Calculated properties

## SnB2O3F2 [P31m]
r²SCAN+rVV10 results
average self-force constant of Sn: 124 N/m
average self-force constant of B: 509 N/m
average self-force constant of O: 390 N/m
average self-force constant of F: 206 N/m

## alpha-zirconium nitride bromide
r²SCAN+rVV10 results
average self-force constant of Zr: 301 N/m
average self-force constant of N: 258 N/m
average self-force constant of Br: 73 N/m

## Cr2MnO8 [P-3]
r²SCAN+U+rVV10 results
average self-force constant of Mn: 403 N/m
average self-force constant of Cr: 925 N/m
average self-force constant of O: 276 N/m

## α-VTeO4
r²SCAN+U+rVV10 results
average self-force constant of V: 539 N/m
average self-force constant of Te: 407 N/m
average self-force constant of O: 243 N/m

## B2 ScRh [Pm-3m]
DFT-r2SCAN results
average self-force constant of Sc: 135 N/m
average self-force constant of Rh: 120 N/m

## CrInMgO4 [P4_122]
r²SCAN+U results
average self-force constant of Mg: 181 N/m
average self-force constant of In: 294 N/m
average self-force constant of Cr: 376 N/m
average self-force constant of O: 225 N/m

## zinc aluminum selenide (ZnAl2Se4) [I-4]
DFT-r2SCAN results
average self-force constant of Zn: 94 N/m
average self-force constant of Al: 174 N/m
average self-force constant of Se: 138 N/m

## WVSe2S2 [P-6m2]
r²SCAN+rVV10 results
average self-force constant of V: 241 N/m
average self-force constant of W: 408 N/m
average self-force constant of Se: 155 N/m
average self-force constant of S: 214 N/m

## Ba2GeSi3O10 [P2_1]
DFT-r2SCAN results
average self-force constant of Ba: 86 N/m
average self-force constant of Ge: 630 N/m
average self-force constant of Si: 760 N/m
average self-force constant of O: 324 N/m

## CrPb2F7 [P2_1/c]
r²SCAN+U results
average self-force constant of Pb: 98 N/m
average self-force constant of Cr: 451 N/m
average self-force constant of F: 100 N/m

## barium squarate (BaC4O4) [I4/mcm]
DFT-r2SCAN results
average self-force constant of Ba: 94 N/m
average self-force constant of C: 779 N/m
average self-force constant of O: 381 N/m

## PdK2As2 [Cmcm]
r²SCAN+rVV10 results
average self-force constant of K: 28 N/m
average self-force constant of Pd: 128 N/m
average self-force constant of As: 117 N/m

## CaRh3B2 [P6/mmm]
DFT-r2SCAN results
average self-force constant of Ca: 79 N/m
average self-force constant of Rh: 217 N/m
average self-force constant of B: 151 N/m

## Na2SrMgP2O8 [C2/c]
DFT-r2SCAN results
average self-force constant of Na: 50 N/m
average self-force constant of Sr: 104 N/m
average self-force constant of Mg: 172 N/m
average self-force constant of P: 1042 N/m
average self-force constant of O: 333 N/m

## MgCaK2Sb2 [P-4m2]
r²SCAN+rVV10 results
average self-force constant of K: 22 N/m
average self-force constant of Ca: 95 N/m
average self-force constant of Mg: 52 N/m
average self-force constant of Sb: 74 N/m

## HfSi2O6 [C2/c]
DFT-r2SCAN results
average self-force constant of Hf: 444 N/m
average self-force constant of Si: 741 N/m
average self-force constant of O: 348 N/m

## In2Pr2BaO7 [P4_2/mnm]
DFT-r2SCAN results
average self-force constant of Ba: 86 N/m
average self-force constant of Pr: 206 N/m
average self-force constant of In: 298 N/m
average self-force constant of O: 146 N/m

## CaFeSnP3O12 [R3c]
r²SCAN+U results
average self-force constant of Ca: 110 N/m
average self-force constant of Fe: 265 N/m
average self-force constant of Sn: 470 N/m
average self-force constant of P: 1016 N/m
average self-force constant of O: 357 N/m

## RhCoNiO4 [P4_122]
r²SCAN+U results
average self-force constant of Ni: 226 N/m
average self-force constant of Co: 187 N/m
average self-force constant of Rh: 520 N/m
average self-force constant of O: 198 N/m

## fangite (Tl3AsS4)
r²SCAN+rVV10 results
average self-force constant of Tl: 29 N/m
average self-force constant of As: 301 N/m
average self-force constant of S: 103 N/m

## Dy3WO6(BO3) [P63]
DFT-r2SCAN results
average self-force constant of Dy: 221 N/m
average self-force constant of W: 697 N/m
average self-force constant of B: 656 N/m
average self-force constant of O: 264 N/m

## Os2Ba6ON6 [R-3]
DFT-r2SCAN results
average self-force constant of Ba: 74 N/m
average self-force constant of Os: 404 N/m
average self-force constant of O: 62 N/m
average self-force constant of N: 159 N/m

## AuRbBr2Cl2 [C2/c]
r²SCAN+rVV10 results
average self-force constant of Rb: 23 N/m
average self-force constant of Au: 273 N/m
average self-force constant of Br: 77 N/m
average self-force constant of Cl: 92 N/m

## PtMgPr [P-62m]
DFT-r2SCAN results
average self-force constant of Pr: 84 N/m
average self-force constant of Mg: 72 N/m
average self-force constant of Pt: 68 N/m